Co3Mn7O11 (space group Pm)
functional: r2SCAN+U
remark: the magnetic order is undecided
total magnetic moment: 7.01 μB/formula unit

Mg4Cu (space group I4/m)
functional: OFR2
total magnetic moment: 0.00 μB/formula unit

Ba2SiO4 (space group P21/m)
functional: PBE
total magnetic moment: 0.00 μB/formula unit

FeCoRh (space group I4mm)
functional: r²SCAN
total magnetic moment: 5.95 μB/formula unit

CsY3O5 (space group Pnma)
functional: r2SCAN+rVV10
total magnetic moment: 0.00 μB/formula unit

Fe2MoO6 (space group Cm)
functional: r2SCAN+U
total magnetic moment: 0.00 μB/formula unit

TiCoIrAl (space group Pmmm)
functional: PBEsol
remark: another spin order may be lower
total magnetic moment: 0.82 μB/formula unit

CeCuOTe (space group P4/nmm)
functional: PBEsol+SOC
remark: another spin order may be lower
total magnetic moment: 0.94 μB/formula unit

Mg2TlSn2As5 (space group C2221)
functional: r2SCAN+rVV10
total magnetic moment: 0.00 μB/formula unit

Ta3VS10 (space group P4mm)
functional: r²SCAN
remark: another spin order may be lower
total magnetic moment: 1.01 μB/formula unit

ScNbO4 (space group C2/m)
functional: r²SCAN
total magnetic moment: 0.00 μB/formula unit

Li2ZnSnSe4 (space group I-42m)
functional: r2SCAN+rVV10
total magnetic moment: 0.00 μB/formula unit